Simulation summary

r2SCAN+rVV10 predicts that C15H12ClFN2O5 (P-1) has a hole eff. mass (15° from a) of 16 m_e and a hole effective mass at 12 degrees from the crystallographic c direction of 39 m_e.
r2SCAN+U gives MgCrV(PO4)2F2 (P-1) a hole effective mass at 6° from the b axis of 4.4 m_e and a hole effective mass mh* at 15° to the [111] axis of 8.0 m_e.
r2SCAN+rVV10 gives Ba6N3IBr2 (P-3m1) an in-plane (ab) hole effective mass of 1.8 m_e and a c-axis hole mass mh,c of 3.4 m_e.
r2SCAN+U gives orthorhombic YFeO3 (Pnma) a m*h,a of 2.3 m_e, a c-axis hole mass mh,c of 2.5 m_e and a b-axis hole mass mh,b of 3.2 m_e.
r2SCAN+U predicts that VAlO3 (P2_1/m) has a b-axis hole mass mh,b of 4.3 m_e and a m*h,a of 5.6 m_e.
r2SCAN predicts that dibarium germanate (Pna2_1) has a b-axis hole mass mh,b of 12 m_e, a m*h,a of 13 m_e and a c-axis hole mass mh,c of 24 m_e.
r2SCAN+U predicts that V3ScSr4O12 (I4/mmm) has an in-plane (ab) hole effective mass of 2.5 m_e and a c-axis hole mass mh,c of 11 m_e.
r2SCAN+U gives FeCaP2O7 (P-1) a c-axis hole mass mh,c of 34 m_e.
r2SCAN+rVV10 gives MgInCl3 (Pnma) a m*h,a of 0.68 m_e, a b-axis hole mass mh,b of 1.4 m_e and a c-axis hole mass mh,c of 7.4 m_e.
r2SCAN+U+rVV10 predicts that Mn2CaRb3Cl9 (P-3m1) has an in-plane (ab) hole effective mass of 4.9 m_e and a c-axis hole mass mh,c of 14 m_e.
r2SCAN gives InLiKF5 (C2/c) a mh* (7° from a*) of 4.4 m_e and a b-axis hole mass mh,b of 38 m_e.
r2SCAN gives Hf2ON2 (P1) a hole effective mass mh* at 9° to the [110] axis of 1.6 m_e, a hole effective mass mh* at 21° to the [101] axis of 4.0 m_e and a hole effective mass mh* at 18° to the [1−1−1] axis of 5.2 m_e.
r2SCAN+rVV10 predicts that BaH2At (Fmmm) has a c-axis hole mass mh,c of 0.33 m_e, a b-axis hole mass mh,b of 2.6 m_e and a m*h,a of 2.7 m_e.
r2SCAN gives BaAmP2O8 (C2/c) a hole effective mass at 4 degrees from the crystallographic c direction of 5.6 m_e and a mh* (4° from a*) of 32 m_e.
r2SCAN predicts that TaCr2Na2Se6 (C2/m) has a b-axis hole mass mh,b of 1.2 m_e, a mh* (3° from a*) of 1.9 m_e and a hole effective mass at 3 degrees from the crystallographic c direction of 5.0 m_e.
r2SCAN predicts that ScGeSbO6 (P4_2nm) has an in-plane (ab) hole effective mass of 1.7 m_e and a c-axis hole mass mh,c of 2.0 m_e.
r2SCAN gives SrN3F (P2_1/m) a m*h,a of 1.8 m_e, a b-axis hole mass mh,b of 4.2 m_e and an out-of-plane hole effective mass (⊥ ab) of 40 m_e.
r2SCAN gives Rb5(HF2)F4·2H2O (Pccn) a c-axis hole mass mh,c of 24 m_e.
r2SCAN predicts that TiZr3O8 (I-42m) has an in-plane (ab) hole effective mass of 2.4 m_e and a c-axis hole mass mh,c of 2.0 m_e.
r2SCAN+rVV10 predicts that LaKGeSe4 (P2_1) has a b-axis hole mass mh,b of 0.24 m_e, a hole eff. mass (5° from a) of 3.0 m_e and a hole effective mass at 5° from the normal to the ab plane of 12 m_e.
r2SCAN+U gives Co3Mn3Nb2O16 (P1) a hole eff. mass (16° from a) of 5.5 m_e, a mh* (6° from b*) of 5.8 m_e and a hole effective mass at 17° from the normal to the ab plane of 9.8 m_e.
r2SCAN+rVV10 predicts that C15H14N4O (P-1) has a hole effective mass at 2 degrees from the crystallographic c direction of 12 m_e.
r2SCAN+rVV10 predicts that SnGeTe2 (R3m) has an in-plane (ab) hole effective mass of 0.30 m_e and a c-axis hole mass mh,c of 0.75 m_e.
r2SCAN+rVV10 gives tin(II) oxide (Pca2_1) a b-axis hole mass mh,b of 0.61 m_e, a m*h,a of 1.3 m_e and a c-axis hole mass mh,c of 1.4 m_e.